First-principles data

Within r²SCAN+U, Na2FeRhO4 (space group R-3m, #166) is found to have a cell volume V (hexagonal axes) of 257.0 Å³ and a number of formula units Z of 3. ScSi2 (space group Cmcm, #63) was studied in PET-OMAD-S (machine-learned potential), where its conventional cell volume (Z = 4) equals 194.9 Å³. FePTe4 (space group C2/m) was studied in rev-vdW-DF2, where its unit-cell volume equals 296.0 Å³ and its number of atoms in the cell equals 12. Li2Pd2H3 (space group Cmmm) was studied in r2SCAN, where its unit cell volume equals 125.7 Å³ and its number of formula units Z equals 2. Within r2SCAN, Pd8Ga2Te (space group C2/m) is found to have a unit-cell volume (22 atoms) of 347.6 Å³. 2H-SiC (space group P63mc) was studied in PBE, where its unit-cell volume (4 atoms) equals 41.95 Å³. SrAu2Sn (space group R-3m, #166) was studied in LDA, where its conventional cell volume (hexagonal axes, 12 atoms) equals 287.7 Å³. YbPdBi (space group F-43m) was studied in PBE, where its unit cell volume equals 307.5 Å³, its number of atoms in the cell equals 12 and its volume per atom equals 25.62 Å³. Ru2TiGe (space group Fm-3m) was studied in r2SCAN, where its volume of the unit cell equals 220.3 Å³ and its number of atoms in the cell equals 16. Ag2In5 (space group C2/m, #12) was studied in PBEsol, where its volume of the conventional unit cell equals 310.5 Å³, its number of formula units Z equals 2 and its volume per atom equals 22.18 Å³. Within MACE-MPA-0 (machine-learned potential), Mg3Hg2Se2Te3 (space group Imm2, #44) is found to have a volume of the unit cell of 662.8 Å³, a number of formula units Z of 2 and a volume per atom of 33.14 Å³. Cs2PbF4 (space group I4/mmm, #139) was studied in r2SCAN, where its conventional cell volume equals 346.5 Å³, its number of formula units Z equals 2 and its volume per atom equals 24.75 Å³. Within MACE-MPA-0 (machine-learned potential), Ba2ZrHfO6 (space group Fm-3m, #225) is found to have a unit cell volume of 605.7 Å³ and a number of formula units Z of 4. Within r2SCAN, CaGeS2 (space group Pmn21, #31) is found to have a unit cell volume (8 atoms) of 177.0 Å³. ZrPtPd2 (space group Cmcm, #63) was studied in r2SCAN, where its cell volume V (Z = 4) equals 258.4 Å³. Within r²SCAN+rVV10, AlHSe (space group C2/m, #12) is found to have a volume of the unit cell (Z = 8) of 413.5 Å³. ScIn3S6 (space group P3m1, #156) was studied in r²SCAN+rVV10, where its unit-cell volume (Z = 4) equals 935.2 Å³. Within PBEsol, ScAlSb2 (space group P63mc, #186) is found to have a cell volume (Z = 2) of 219.0 Å³ and a volume per atom of 27.38 Å³. Within PET-MAD-S 1.6 (machine-learned potential), InBP2 (space group P3m1) is found to have a unit cell volume (Z = 1) of 72.55 Å³. MgSnS3 (space group P1) was studied in r2SCAN, where its unit cell volume equals 221.4 Å³ and its number of atoms in the cell equals 10. Within MACE-MPA-0 (machine-learned potential), HfPdSi (space group Pnma) is found to have a volume of the unit cell of 195.6 Å³ and a number of formula units Z of 4. Within r²SCAN+rVV10, BaBi2 (space group C2/m) is found to have a volume of the conventional unit cell of 469.2 Å³ and a number of atoms in the cell of 12. Ta6V2O11 (space group P-3m1, #164) was studied in PBE, where its unit cell volume (Z = 1) equals 236.7 Å³. Within PET-OMat-S (machine-learned potential), HgZnGaBi2 (space group P2/m, #10) is found to have a cell volume of 146.8 Å³, a number of formula units Z of 1 and a volume per atom of 29.37 Å³. Pt2GeSi (space group Pmn21) was studied in PBE, where its cell volume V equals 128.5 Å³ and its number of formula units Z equals 2. Within r2SCAN, MgFe2PdO6 (space group R3) is found to have a unit cell volume (hexagonal axes, Z = 3) of 307.8 Å³. Ti3NbMn4 (space group Pmmm, #47) was studied in MACE-MPA-0 (machine-learned potential), where its unit-cell volume equals 108.6 Å³ and its number of formula units Z equals 1. Within PBEsol, CoNiSi4 (space group P4/mmm, #123) is found to have a unit-cell volume (6 atoms) of 75.83 Å³. Within r2SCAN, Fe2GeN3 (space group Imm2, #44) is found to have a cell volume (12 atoms) of 134.6 Å³ and a volume per atom of 11.22 Å³. LiVF4 (space group P21/c) was studied in r²SCAN+U, where its conventional cell volume equals 130.2 Å³ and its number of formula units Z equals 2. AlGa3SbP3 (space group R3m, #160) was studied in PBE, where its conventional cell volume (hexagonal axes) equals 556.8 Å³ and its number of formula units Z equals 3. Within SCAN+rVV10, Ba2MgZnN (space group P4/mmm, #123) is found to have a unit-cell volume of 135.3 Å³ and a number of atoms in the cell of 5.